Calculated properties

We ran r2SCAN meta-GGA on ordered BaMg₁.₅Cd₀.₅ (P6₃/mmc) and found that its CIE 1976 lightness is 82, its CIELAB a* is 4, its CIELAB yellow-blue coordinate b* is 2 and its chroma C* is 4.
We ran r2SCAN meta-GGA on LaIr₂Si (I4₁/amd) and found that its CIE 1976 lightness is 78, its CIELAB a* is -1, its CIELAB yellow-blue coordinate b* is 2 and its chroma C* is 3.
We ran r2SCAN meta-GGA on Heusler Ni₂MnSn (Fm3̄m) and found that its CIE 1976 lightness is 71, its CIELAB a* is 4, its CIELAB yellow-blue coordinate b* is 7 and its chroma C* is 9.
When CuZn₂ (Pnma) is calculated with r2SCAN meta-GGA, the CIE 1976 lightness is 75, the CIELAB a* is 23, the CIELAB yellow-blue coordinate b* is -10 and the chroma C* is 25.
We ran r2SCAN meta-GGA on Zr₆RhN (P1̄) and found that its CIE 1976 lightness is 79, its CIELAB a* is 0.00, its CIELAB yellow-blue coordinate b* is 2 and its chroma C* is 2.
When MgHfRhZn (F4̄3m) is calculated with r2SCAN meta-GGA, the CIE 1976 lightness is 67, the CIELAB a* is -2, the CIELAB yellow-blue coordinate b* is -14 and the chroma C* is 14.
We ran r2SCAN meta-GGA on MgAg₉Al₂ (P4/mmm) and found that its CIE 1976 lightness is 89, its CIELAB a* is -1, its CIELAB yellow-blue coordinate b* is 16 and its chroma C* is 16.
We ran r2SCAN meta-GGA on Y3IrAu2 (P4/mmm) and found that its CIE 1976 lightness is 68, its CIELAB a* is 9, its CIELAB yellow-blue coordinate b* is 5 and its chroma C* is 10.
When Ta4NiGa (P4/mcc) is calculated with r2SCAN meta-GGA, the CIE 1976 lightness is 79, the CIELAB a* is 0.00, the CIELAB yellow-blue coordinate b* is 4 and the chroma C* is 4.
We ran r2SCAN meta-GGA on Sr₂AlSn (P2₁/m) and found that its CIE 1976 lightness is 72, its CIELAB a* is 2, its CIELAB yellow-blue coordinate b* is 0.00 and its chroma C* is 2.
We ran r2SCAN meta-GGA on Sc₄Ru₃Si (P4/mmm) and found that its CIE 1976 lightness is 74, its CIELAB a* is 2, its CIELAB yellow-blue coordinate b* is 3 and its chroma C* is 4.
We ran r2SCAN meta-GGA on Sr2Mg5Zn12 (R-3m) and found that its CIE 1976 lightness is 88, its CIELAB a* is 1, its CIELAB yellow-blue coordinate b* is 2 and its chroma C* is 2.
When HgCd₂ (I4/mmm) is calculated with r2SCAN meta-GGA, the CIE 1976 lightness is 91, the CIELAB a* is 0.00, the CIELAB yellow-blue coordinate b* is -4 and the chroma C* is 5.
We ran r2SCAN meta-GGA on La₂YRh₂ (P4/mbm) and found that its CIE 1976 lightness is 80, its CIELAB a* is 0.00, its CIELAB yellow-blue coordinate b* is -1 and its chroma C* is 1.
We ran r2SCAN meta-GGA on SrZn₂Ga₂ (I4/mmm) and found that its CIE 1976 lightness is 81, its CIELAB a* is 3, its CIELAB yellow-blue coordinate b* is 7 and its chroma C* is 8.
We ran r2SCAN meta-GGA on VRuRhGa (P4mm) and found that its CIE 1976 lightness is 79, its CIELAB a* is -1, its CIELAB yellow-blue coordinate b* is -1 and its chroma C* is 2.
When Co₄Si (I4/m) is calculated with r2SCAN meta-GGA, the CIE 1976 lightness is 82, the CIELAB a* is -1, the CIELAB yellow-blue coordinate b* is 3 and the chroma C* is 3.
We ran r2SCAN+rVV10 on Y₂SnAs (Cmcm) and found that its CIE 1976 lightness is 69, its CIELAB a* is -1, its CIELAB yellow-blue coordinate b* is -1 and its chroma C* is 2.
We ran r2SCAN meta-GGA on Ni5B2P (I4/mcm) and found that its CIE 1976 lightness is 76, its CIELAB a* is 1, its CIELAB yellow-blue coordinate b* is 9 and its chroma C* is 9.
We ran r2SCAN meta-GGA on MgHfPt₄Zn₂ (P4/mmm) and found that its CIE 1976 lightness is 78, its CIELAB a* is 1, its CIELAB yellow-blue coordinate b* is 4 and its chroma C* is 4.
We ran r2SCAN meta-GGA on La3Mg3AuTl2 (P-62m) and found that its CIE 1976 lightness is 81, its CIELAB a* is 0.00, its CIELAB yellow-blue coordinate b* is 4 and its chroma C* is 4.
When Sn₂GeAsP₂ (Fmm2) is calculated with r2SCAN meta-GGA, the CIE 1976 lightness is 78, the CIELAB a* is 0.00, the CIELAB yellow-blue coordinate b* is -8 and the chroma C* is 8.
When Ba₅MgAg₄ (P4/mmm) is calculated with r2SCAN meta-GGA, the CIE 1976 lightness is 67, the CIELAB a* is -4, the CIELAB yellow-blue coordinate b* is -17 and the chroma C* is 17.
We ran r2SCAN meta-GGA on Pt₁₂AgZn₃ (P4/mmm) and found that its CIE 1976 lightness is 86, its CIELAB a* is -1, its CIELAB yellow-blue coordinate b* is 6 and its chroma C* is 6.
We ran r2SCAN meta-GGA on Sc₂Rh₁₂P₇ (P6̄) and found that its CIE 1976 lightness is 76, its CIELAB a* is -1, its CIELAB yellow-blue coordinate b* is 0.00 and its chroma C* is 1.
We ran r2SCAN meta-GGA on Mg₂Cu₃Ga₄ (Fmmm) and found that its CIE 1976 lightness is 89, its CIELAB a* is 1, its CIELAB yellow-blue coordinate b* is 0.00 and its chroma C* is 1.
When Ca3Pd2Pt (Cmmm) is calculated with r2SCAN meta-GGA, the CIE 1976 lightness is 86, the CIELAB a* is -1, the CIELAB yellow-blue coordinate b* is 15 and the chroma C* is 15.
When HfPd6Zn (P4/mmm) is calculated with r2SCAN meta-GGA, the CIE 1976 lightness is 81, the CIELAB a* is -2, the CIELAB yellow-blue coordinate b* is 1 and the chroma C* is 3.
When WRu₃Ga₂ (P4/mmm) is calculated with r2SCAN meta-GGA, the CIE 1976 lightness is 78, the CIELAB a* is 1, the CIELAB yellow-blue coordinate b* is -1 and the chroma C* is 2.
We ran r2SCAN meta-GGA on RuRh₄ (I4/m) and found that its CIE 1976 lightness is 92, its CIELAB a* is -1, its CIELAB yellow-blue coordinate b* is 2 and its chroma C* is 2.
When Ac₂HgO₂ (I4/mmm) is calculated with r2SCAN+rVV10, the CIE 1976 lightness is 44, the CIELAB a* is 17, the CIELAB yellow-blue coordinate b* is -10 and the chroma C* is 20.
When Hf₄AlN₂ (Cmcm) is calculated with r2SCAN meta-GGA, the CIE 1976 lightness is 74, the CIELAB a* is 3, the CIELAB yellow-blue coordinate b* is 1 and the chroma C* is 4.